DFT results

NaMn2Si3O9 (P-1) by r2SCAN meta-GGA (remark: another spin order may be lower) => net magnetic moment 9.0 μB/formula unit
Sn4Cu4La7SrO24 (Pm) by r2SCAN meta-GGA => net magnetic moment 0.00 μB/formula unit